DFT results

Calculations on tetragonal Mg30FeAlO32 (space group P4/mmm) with r2SCAN+U yield a formation energy of -3.0 eV per atom.
With r2SCAN+rVV10, we obtain for Li2Cr2(PO4)3 (space group P-1) a volume of 11 Å³/atom.